DFT results

* Pt1 S8 Sn1 V2 (P2/m, no. 10): optB86b-vdW net spin moment 0.15 Bohr magnetons per atom
* C3 Nb4 Sc2 Zn3 (C2/c, no. 15): DFT-r2SCAN g(EF) 0.47 per eV per atom
* Lu2 S1 Te1 (R3m, no. 160): DFT-r2SCAN lowest zone-centre optic mode frequency (negative when imaginary) 100.0 cm-1
* Os1 Ru1 Zr8 (P1̄, no. 2), under uniaxial strain of +0.8% in the [001] direction: DFT-PBEsol density of electronic states g(E) within roughly 0.2 eV on either side of the Fermi level 1.097 states/eV per atom, strain energy 0.726 meV per atom, uniaxial stress (tension positive) 1.316 GPa
* Cr1 Cs2 F5 O1 Rb1 (Fmm2, no. 42): DFT-HSE06 calculated bandgap energy 2.48 eV
* In1 La2 Se5 Zn1 (Cmc2₁, no. 36): r²SCAN+rVV10 Vzz(Zn) 2.64 ×10²¹ V/m², asymmetry parameter η of the Zn EFG tensor 0.20, magnitude of e²qQ/h at the Zn site 7.79 MHz, highest Zn NQR frequency 2.32 MHz, Vzz(In) -2.97 ×10²¹ V/m², asymmetry parameter η of the In EFG tensor 0.01
* In2 La1 Pd4 (I4/mmm, no. 139): DFT-r2SCAN second-order elastic constant C11 171 GPa, second-order elastic constant C12 113 GPa, second-order elastic constant C13 82.5 GPa, second-order elastic constant C33 161 GPa, second-order elastic constant C44 30.1 GPa, second-order elastic constant C66 30.0 GPa
* NiC₂N₄H₂ (Pnnm, no. 58): DFT-r2SCAN number of electrons in occupied 1s states per H atom 0.5, occupied H 1s band centre relative to the VBM -8.97 eV
* CdNbIr2 (P4/mmm): BEEF-vdW second-order elastic constant C13 137.3 GPa, second-order elastic constant C33 228.7 GPa, second-order elastic constant C44 79.81 GPa, Hill-averaged Poisson ratio 0.326, polycrystalline longitudinal elastic wave velocity vl 4.141 km s⁻¹, transverse wave speed cT in a polycrystalline solid 2.104 km s⁻¹
* PuMg3Rh4 (P4/mmm): DFT-r2SCAN minimum Mg–Rh interatomic distance 2.74 Å, minimum Pu–Rh interatomic distance 2.77 Å
* Ga1 In5 Mg6 (Cmmm, no. 65): DFT-r2SCAN σ_abs/V for a small spherical nanoparticle in water at λ = 400–700 nm 6.1 μm²/μm³, σ_abs/V for a small spherical nanoparticle in water at λ = 700–1350 nm 3.0 μm²/μm³
* Fm-3m CdF2(111) on Fm-3m CaF2(111): DFT-HSE06 (remark: this method missed its lab check) Ev(film) - Ev(substrate) 0.26 eV
* Co5 Mn3 Pt2 (P3m1, no. 156): DFT-PBEsol (remark: doubtful: the run may have ended in a false, metastable or unconverged electronic or spin state) net spin moment 0.31 Bohr magnetons per atom
* Ba1 Ca2 Mg1 O8 Si2 (P3̄, no. 147): DFT-r2SCAN Vzz(Si) -2.64 ×10²¹ V/m², asymmetry parameter η of the Si EFG tensor 0.00
* Br1 Cl5 K2 Tc1 (I4mm, no. 107): r²SCAN+rVV10 antiferromagnetic-to-paramagnetic transition temperature 17 K, molecular-field ordering temperature 31 K, Weiss temperature -78 K, bandwidth of the spin-wave dispersion 9.4 meV, maximum magnon velocity 7.1 km s⁻¹, minimum spin-wave velocity 1.9 km s⁻¹
* Cu1 O6 Rh1 Sr3 (C2/c, no. 15), (001) facet, top layer O, then SrCu, from the bulk band edges: DFT-HSE06 surface electron affinity χ 3.07 eV